cubic LaPd3Se4 in Pm-3n; r2SCAN; colour CIELAB (L*) 70; colour CIELAB (a*) -1; colour CIELAB (b*) 5; colour CIELAB (C*) 5
K2Ga2Sn in I4/mmm; r2SCAN; colour CIELAB (L*) 75; colour CIELAB (a*) 6; colour CIELAB (b*) -5; colour CIELAB (C*) 7
orthorhombic YHfCu10 in Pmmm; r2SCAN; colour CIELAB (L*) 82; colour CIELAB (a*) 2; colour CIELAB (b*) 8; colour CIELAB (C*) 8
rhombohedral Sc4Rh2Ga in R-3m; r2SCAN; colour CIELAB (L*) 72; colour CIELAB (a*) 7; colour CIELAB (b*) 4; colour CIELAB (C*) 8
monoclinic V2Mo6Al in C2/m; r2SCAN; colour CIELAB (L*) 82; colour CIELAB (a*) 1; colour CIELAB (b*) 2; colour CIELAB (C*) 2
orthorhombic MgNiP in Pnma; r2SCAN; colour CIELAB (L*) 65; colour CIELAB (a*) -1; colour CIELAB (b*) -11; colour CIELAB (C*) 11
rhombohedral molybdenum triboride in R-3m; r2SCAN; colour CIELAB (L*) 73; colour CIELAB (a*) 1; colour CIELAB (b*) -7; colour CIELAB (C*) 7
hexagonal Y3Mg3PtAl2 in P-62m; r2SCAN; colour CIELAB (L*) 83; colour CIELAB (a*) -6; colour CIELAB (b*) 12; colour CIELAB (C*) 14